Computed values

Q: What does HISS give for Ti3TaC3 (Cmcm)?
A: The unit cell volume (Z = 4) is 317.9 Å³.

Task: estimate the GGA-PBE result for K2NiP2 (Cmcm).
Answer: volume of the conventional unit cell 503.0 Å³, number of formula units Z 4 and volume per atom 25.15 Å³

Q: What does GFN1-xTB (tight binding) give for rutile titanium dioxide (P4_2/mnm)?
A: The volume of the conventional unit cell is 55.56 Å³ and the number of formula units Z is 2.

Task: estimate the r²SCAN result for Y12Pd5In (Immm).
Answer: unit cell volume (36 atoms) 953.6 Å³